At the r²SCAN+rVV10 level, CsAuSe2S in C2/c shows an electron effective mass of 0.51 m₀.
According to r²SCAN, Li2Ba2CeO5 in C2/m, No. 12 has an electron effective mass of 21.00 m₀.
According to r²SCAN+rVV10, RbSnBrF2 in P21/m, No. 11 has an electron effective mass of 1.30 m₀.
At the GGA-PBEsol level, AgHS in Pmc21, No. 26 shows an electron effective mass of 0.33 m₀.
According to r²SCAN, Na2B2Se7 in C2/c, No. 15 has an electron effective mass of 0.62 m₀.
At the r²SCAN level, K3CuO2 in P41212, No. 92 shows an electron effective mass of 0.67 m₀.
At the r²SCAN level, rubidium silicide in P-43n, No. 218 shows an electron effective mass of 1.30 m₀.
At the r²SCAN level, TaNiGa in F-43m, No. 216 shows an electron effective mass of 0.47 m₀.
At the r²SCAN level, LuY15O24 in C2, No. 5 shows an electron effective mass of 0.57 m₀.
According to r²SCAN+rVV10, LaMg3Bi3 in P63/m, No. 176 has an electron effective mass of 0.67 m₀.
At the GGA-PBEsol level, magnesium selenate in I-4, No. 82 shows an electron effective mass of 0.71 m₀.
At the r²SCAN+rVV10 level, elpasolite Cs2AgScBr6 shows an electron effective mass of 6.40 m₀.
According to MS1, KLi2ScSb2 in C2/m, No. 12 (remark: doubtful) has an electron effective mass of 0.83 m₀.
According to r²SCAN, FrMgI3 in P63/mmc, No. 194 has an electron effective mass of 0.48 m₀.
According to r²SCAN+D3(BJ), TaNbO2I4 in Cm (remark: doubtful) has an electron effective mass of 0.90 m₀.
According to r²SCAN, SrTm2S4 in Pnma has an electron effective mass of 0.50 m₀.